Calculations on monoclinic Ga2ZnSe2S2 (C2) with r2SCAN (remark: signs depend on the cell's orientation) yield a d14 of -0.5 pC/N, a d16 of 2.8 pC/N, a d21 of 1.2 pC/N, a d22 of 0.3 pC/N, a d23 of -1.3 pC/N and a d25 of 0.0 pC/N.
Calculations on orthorhombic MnSr2As2 (Cmc2_1) with r²SCAN+rVV10 and HSE06 (remark: signs depend on the cell's orientation) yield a d15 of -1.9 pC/N, a d24 of -14.9 pC/N, a d31 of 0.1 pC/N, a d32 of -12.3 pC/N and a d33 of 14.2 pC/N.
With r²SCAN+rVV10 and r²SCAN, we obtain for orthorhombic CdSb2 (Pna2_1) (remark: signs depend on the cell's orientation) a d15 of 0.0 pC/N, a d24 of -1.8 pC/N, a d31 of -0.1 pC/N, a d32 of -3.5 pC/N and a d33 of 2.8 pC/N.
Calculations on orthorhombic CoLa3O6 (Cmc2_1) with r²SCAN+U and HSE06 (remark: signs depend on the cell's orientation) yield a d15 of 2.7 pC/N, a d24 of -2.8 pC/N, a d31 of -0.8 pC/N, a d32 of -2.3 pC/N and a d33 of -0.3 pC/N.
Calculations on CuAu-ordered Ga2AsP (P-4m2) with r2SCAN (remark: signs depend on the cell's orientation) yield a d15 of -3.0 pC/N and a d31 of -1.4 pC/N.
Calculations on monoclinic ordered BeSiAs1.5P0.5 (C2) with r2SCAN (remark: signs depend on the cell's orientation) yield a d34 of 1.5 pC/N and a d36 of 1.4 pC/N.
With r2SCAN, we obtain for rhombohedral Ta2Ca3Na2O9 (R32) (remark: signs depend on the cell's orientation) a d11 of 2.9 pC/N and a d14 of -4.7 pC/N.